A15 V3Ir [No. 223] was studied in PBEsol, where its lowest optical phonon at the zone centre (negative if imaginary) equals 136.4 cm⁻¹, its mean linear thermal expansion coefficient at 300 K equals 6.221 10⁻⁶/K, its mean Grüneisen parameter at 300 K equals 1.674, its heat capacity at constant pressure at 300 K equals 93.56 J/(mol K) and its entropy at 298.15 K equals 107.56 J/(mol K).

rock-salt SrO [Fm-3m] (at 12 GPa) was studied in PBEsol, where its mean linear thermal expansion coefficient at 300 K equals 6.826 10⁻⁶/K, its mean Grüneisen parameter at 300 K equals 1.268, its heat capacity at constant pressure at 300 K equals 43.72 J/(mol K) and its entropy at 298.15 K equals 48.38 J/(mol K). As measured, SrO (Fm-3m) at ambient pressure has a linear thermal expansion coefficient of 13.9 10⁻⁶/K (293 to 1473 K), a Grüneisen parameter of 1.74, a heat capacity of 45.8 J/(mol K) (300 K) and a standard entropy of 54.4 J/(mol K) (298 K).

trigonal C1 V2 [No. 164] (double counting: fixed, kelvin: 600) was studied in PBEsol+DMFT at 600 K with a fixed double counting, where its magnetic ions' share of the states at the poorer edge of the gap by DMFT, taken as 0 if there is no gap or a wide band sets it equals 0.0 % and its electronic heat capacity coefficient by DMFT equals 3.3 mJ/(mol K²). Experiment gives VC0.5 (alloy, orthorhombic, Pbcn) a Sommerfeld coefficient of 2.27 mJ/(mol K²).

tetragonal Hf1 Ni1 Ru1 Si2 [No. 119] was studied in PET-OMAD-S (machine-learned potential), where its lowest optical phonon at the zone centre (negative if imaginary) equals 113.2 cm⁻¹, its mean linear thermal expansion coefficient at 300 K equals 9.195 10⁻⁶/K, its mean Grüneisen parameter at 300 K equals 2.048, its heat capacity at constant pressure at 300 K equals 110.25 J/(mol K) and its entropy at 298.15 K equals 135.65 J/(mol K).

Within PBEsol, LaRu2P2 [I4/mmm] is found to have a lowest optical phonon at the zone centre (negative if imaginary) of 100.9 cm⁻¹, a mean linear thermal expansion coefficient at 300 K of 7.391 10⁻⁶/K, a mean Grüneisen parameter at 300 K of 1.048, a heat capacity at constant pressure at 300 K of 113.90 J/(mol K) and an entropy at 298.15 K of 147.40 J/(mol K).

Within PBEsol, harmonic, cubic ordered Rb0.5K0.5Br [No. 225] is found to have a ratio of the lowest phonon gap's upper edge to its lower (1 if there is no gap) by PBEsol of 1, a zero-point energy by PBEsol of 13.9 meV per atom and a vibrational entropy at 298 K by PBEsol of 103.8 J/(mol K).

tetragonal Ba1 Mg5 Sb4 [No. 119] (element: Ba) was studied in a learned potential, harmonic, on a structure that the potential relaxed and DFT didn't, where its ratio of the lowest phonon gap's upper edge to its lower (1 if there is no gap) by a learned potential equals 1.18, its zero-point energy by a learned potential equals 28.6 meV per atom, its vibrational entropy at 298 K by a learned potential equals 377 J/(mol K), its mean frequency of Ba's vibrations by a learned potential equals 56 cm⁻¹ and its root-mean-square displacement of Ba along one axis at 298 K by a learned potential equals 0.149 Å.

Within PBEsol, harmonic, hexagonal Ag3 Ba2 P3 Sr1 [No. 189] (element: Sr) is found to have a ratio of the lowest phonon gap's upper edge to its lower (1 if there is no gap) by PBEsol of 1.27, a zero-point energy by PBEsol of 25.2 meV per atom, a vibrational entropy at 298 K by PBEsol of 358.2 J/(mol K), a mean frequency of Sr's vibrations by PBEsol of 96 cm⁻¹, a mean force constant of Sr by PBEsol of 50 N/m and a root-mean-square displacement of Sr along one axis at 0 K by PBEsol of 0.0465 Å.